Computed values

## TiTaC2 (P4/mmm), Ti 2p3/2 core level
HSE06 results
binding energy with respect to E<sub>F</sub>: 454.17 eV

## Ca2Rh5InSi2 (P4/mbm)
r2SCAN results
R at λ = 450 nm: 45 %
R at λ = 550 nm: 52 %
R at λ = 633 nm: 57 %
R at λ = 650 nm: 57 %

## Ca<sub>2</sub>PbSnTe<sub>4</sub> (No. 119)
HSE06 results
net magnetic moment μ: 0.0 Bohr magnetons per atom

## Ga7P7H3Cl3 (Pmn21)
HSE06 results
calculated band gap E<sub>g</sub>: 2.6 eV

## LaYCuZn (No. 216)
PBEsol+SOC results
elastic modulus C<sub>44</sub>: 32.63 GPa
Poisson's ratio (Voigt–Reuss–Hill average): 0.312
longitudinal wave velocity of the polycrystalline aggregate: 3.898 km s⁻¹
polycrystalline shear wave velocity: 2.037 km s⁻¹
Debye temperature from elastic constants: 239.6 K

## Sc2In3 (P4/m), (100) surface, 10.6 Å film
HSE06 results
remark: doubtful: it includes the strain energy of another functional's geometry
γ<sub>surf</sub>: 1.1 J m-2

## beta-Ga2O3 (C2/m), S on O's site next to interstitial Li
HSE06 results
remark: shallow levels aren't counted
most negative stable charge state: 1 e

## HfGeTe (No. 129), electron transport
HSE06+SOC results
600 K Seebeck coefficient when doped to 1e+21 carriers per cubic centimeter: 2 μV K⁻¹

## Mg<sub>3</sub>SiO (No. 221)
WC results
lowest q = 0 optical phonon frequency ν<sub>opt</sub> (minus sign if imaginary): 169.7 cm⁻¹

## AlSiAsSe (No. 156)
r2SCAN+rVV10 results
constant-volume specific heat (Cv, 298 K): 0.418 kJ/(kg K)

## V<sub>4</sub>SnGeN<sub>2</sub> (No. 187)
r2SCAN results
net μ<sub>spin</sub> (SOC): 0.37 μB per formula unit

## Cu<sub>2</sub>HgSiS<sub>4</sub> (No. 121)
r2SCAN+rVV10 results
V/N: 19 Å3/atom

## CaIrZnGe (No. 160)
r2SCAN results
N(E<sub>F</sub>) with SOC: 0.36 per eV per atom

## LiCaMgSiN3 (C2/m), electrons
HSE06+SOC results
300 K Seebeck coefficient when doped to 1e+18 carriers per cubic centimeter: -452 μV K⁻¹
300 K Seebeck coefficient when doped to 1e+19 carriers per cubic centimeter: -270 μV K⁻¹
300 K Seebeck coefficient when doped to 1e+20 carriers per cubic centimeter: -139 μV K⁻¹
300 K Seebeck coefficient when doped to 1e+21 carriers per cubic centimeter: -47 μV K⁻¹

## TiVZn<sub>4</sub> (No. 123)
r2SCAN results
cell parameter a: 2.750 Å
length of lattice vector c: 11.15 Å
crystal density: 7.094 g/cm³
average nearest-neighbor distance: 2.665 Å
minimum nearest-neighbour distance: 2.641 Å

## KCoMoS3 (P21/m)
r2SCAN results
energy above the convex hull: 41 meV/atom
E<sub>coh</sub>: 4.24 eV per atom
crystal density: 3.88 g/cm³

## HfPt<sub>2</sub>Cu (No. 139)
r2SCAN results
Fermi-level density of states: 0.35 per eV per atom

## Sc<sub>2</sub>S<sub>3</sub> (discandium trisulfide) (No. 148)
r2SCAN results
remark: without LO-TO splitting
highest-frequency Γ mode without LO–TO splitting: 353 cm⁻¹

## SrCdAsF (No. 129)
r2SCAN results
electron effective mass m*: 0.23 m_e

## Pd<sub>3</sub>Zn<sub>2</sub>Al (No. 164)
r2SCAN results
remark: metallic, and in good metals electrons carry most of the heat
Pugh's ratio B/G: 5.07
longitudinal speed of sound: 4.68 km s⁻¹
transverse wave speed c<sub>T</sub>: 1.85 km s⁻¹
Debye velocity: 2.10 km s⁻¹
Debye temp.: 259 K
minimum lattice thermal conductivity: 0.80 W/m·K

## sinoite (disilicon dinitride oxide), hydrogen-oxygen pair (H<sub>i</sub>–O<sub>N</sub>)
PBE0 results
remark: the host may rearrange around O_N–H_i(-2)
binding energy E<sub>b</sub> (O<sub>N</sub><sup>-1</sup> + H<sub>i</sub><sup>-1</sup> ⇌ (O<sub>N</sub>-H<sub>i</sub>)<sup>-2</sup>, positive if bound): 0.35 eV

## SrAu<sub>2</sub>Ga<sub>2</sub> (No. 129)
r2SCAN results
cell parameter a: 4.514 Å
length of lattice vector c: 10.49 Å
crystal density: 9.650 g/cm³
average nearest-neighbor distance: 2.766 Å
min. Au–1NN distance: 2.575 Å
distance from Au to its farthest first-shell neighbor: 2.630 Å

## BaS2 (I4/mcm)
r2SCAN+rVV10 results
max. phonon frequency: 484 cm⁻¹
arithmetic mean of the phonon frequencies: 169 cm⁻¹
Θ<sub>D</sub> from the first moment of the phonon DOS: 324 K
largest phonon band gap: 249 cm⁻¹
zero-point energy: 31.4 meV/atom
constant-volume specific heat (Cv, 298 K): 0.345 kJ/(kg K)

## Ag<sub>3</sub>Hg<sub>2</sub>In<sub>3</sub>Se<sub>8</sub> (No. 81)
r2SCAN results
heat of formation: -0.5 eV per atom